First-principles data

| formula | space group | case | method | remark | result |
|---|---|---|---|---|---|
| LaCoAl intermetallic | C2/m, no. 12 | - | DFT-r2SCAN | - | mean Bader charge on lanthanum atoms 1.12 e; mean Bader charge on cobalt atoms -1.63 e; mean Bader charge on aluminum atoms 0.52 e |
| CaCsICl2 | P4/mmm, no. 123 | - | r2SCAN+rVV10 shifted to the HSE06 gap | - | ordinary-ray index of refraction at a wavelength of 589 nm 1.75; real part of the refractive index for E ∥ c at 589 nm 1.77 |
| GaAlBP3 | Cm | - | HSE03 | - | average volume per atom 17.1 Å3/atom |
| La2ZnNiS5 | I4/mmm | - | r2SCAN+rVV10 | - | D_calc 5.26 g/cm^3; decomposition energy (negative if stable) 239 meV per atom; cohesive energy per atom 4.88 eV/atom; density of states at the Fermi level 0.21 per eV per atom |
| Cr3C (chromium carbide) | Cmcm, no. 63 | - | DFT-r2SCAN | - | electronic DOS at the Fermi energy 0.74 per eV per atom |
| KLuCu2Sb2 | P-3m1 | - | r2SCAN+rVV10 | - | average volume per atom 24.5 Å3/atom |
| ordered InAs0.25P0.75 | Amm2, no. 38 | - | r2SCAN and r2SCAN+rVV10 | - | index of refraction for a-polarized light 3.206; refractive index n_b (E ∥ b) 3.202; refractive index n_c (E ∥ c) 3.199 |
| Sr6FeIr2O12 (strontium iron iridium oxide) | C2/m, no. 12 | (100) surface, top layer half a layer of Fe, then Sr | DFT-r2SCAN | - | magnetic moment within the atomic spheres of the uppermost Fe atoms 3.18 Bohr magnetons; magnetic moment within the atomic spheres of the uppermost Ir atoms 0.72 Bohr magnetons |
| LaYPt2Ge4 (lanthanum yttrium platinum germanide) | Immm, no. 71 | - | DFT-r2SCAN | - | resistivity–mean free path product along the worst axis 39.6 ×10⁻¹⁶ Ω m² |
| Y4MnSe7 (yttrium manganese selenide) | Cm, no. 8 | - | DFT-HSE06 | - | electronic dielectric constant 7.32; index of refraction 2.71; linear birefringence 0.077; electronic zero-frequency reflectivity R(0) 0.212; electronic dipole polarizability 48.1 Å³ per formula unit |
| Ba7MnB6O18 | R-3, no. 148 | - | r2SCAN+U | - | energy above hull (E_hull) 3 meV per atom; D_calc 4.88 g/cm^3 |
| SnSc4SbO | Cmcm, no. 63 | - | DFT-r2SCAN | - | partial DOS of Sc 3d states at E_F per eV and Sc atom 0.95; partial DOS of Sn 5s states at E_F per eV and Sn atom 0.003; partial DOS of Sn 5p states at E_F per eV and Sn atom 0.11; partial DOS of Sb 5s states at E_F per eV and Sb atom 0.003; partial DOS of Sb 5p states at E_F per eV and Sb atom 0.067; partial DOS of O 2p states at E_F per eV and O atom 0.031 |
| BaSn intermetallic | Cmcm, no. 63 | - | PBEsol + SOC | - | plasma frequency along the a axis 1.8 eV; b-axis plasma energy 1.0 eV; ω_p (E ∥ c) 2.4 eV |
| AlN (aluminum nitride) | - | (Ge_Al + Sc_Al) complex | PBE0 | some electrons of Ge_Al–Sc_Al(-2) may be the host's own | (1−/2−) charge transition level above the VBM 5.97 eV |
| Ti6IrAu intermetallic | Pm-3, no. 200 | - | DFT-r2SCAN | - | electron occupation of the 3d subshell per titanium atom 3.0; occupied Ti 3d band centre relative to E_F -1.38 eV; electron occupation of the 5d subshell per iridium atom 7.9; occupied Ir 5d band centre relative to E_F -3.16 eV; electron occupation of the 5d subshell per gold atom 9.4; occupied Au 5d band centre relative to E_F -5.71 eV |
| ordered GeS1.5Se0.5 | Pm, no. 6 | keeping the Hf2S3Se lattice | rVV10 | - | lowest ω_opt(Γ) (< 0 if imaginary) 71.41 cm⁻¹ |
| BaNi2In intermetallic | R-3m, no. 166 | - | DFT-r2SCAN | - | electron occupation of the 5p subshell per barium atom 6.0; occupied Ba 5p band centre relative to E_F -13.90 eV; electron occupation of the 3d subshell per nickel atom 9.0; occupied Ni 3d band centre relative to E_F -1.51 eV; electron occupation of the 5s subshell per indium atom 1.4; occupied In 5s band centre relative to E_F -6.14 eV |
| Pr3NiSn7 | Amm2 | - | DFT-r2SCAN | 4f moments left out | net spin moment 0.00 μ_B/atom |
| KBiS2 | R-3m | Ba on K's site | r2SCAN+rVV10 with HSE06 band edges | - | (1+/0) charge transition level above the VBM 2.13 eV; (1+/0) charge transition level below the CBM 0.00 eV |
| TaSi4C5 | P3m1, no. 156 | - | DFT-r2SCAN | - | average volume per atom 11.1 Å3/atom |
| Sn2Pb5Si (tin lead silicide) | R3m, no. 160 | - | DFT-HSE06 | - | ΔE_f 0.28 eV/atom |
| film of Fm-3m TaN (100) on Pnma YF3 (010), fit 2 | - | - | r2SCAN+rVV10 | - | smallest cross-interface atomic separation 2.16 Å; interfacial dipole energy -0.0147 eV |
| BaAl2Te4 (barium aluminum telluride) | P4/nbm, no. 125 | electrons | HSE06 + SOC | - | Seebeck coefficient at 300 K and a carrier concentration of 1e+18 cm⁻³ -340 μV/K; Seebeck coefficient at 300 K and a carrier concentration of 1e+19 cm⁻³ -158 μV/K; Seebeck coefficient at 300 K and a carrier concentration of 1e+20 cm⁻³ -58 μV/K |
| MnGaNbO6 (manganese gallium niobium oxide) | P4_2nm, no. 102 | at T = 300 K | r2SCAN+U | - | median phonon mean free path for heat conduction 33 nm; median velocity of the phonons responsible for heat conduction 4.0 km s⁻¹; median phonon lifetime (heat-carrying modes) 7.0 ps |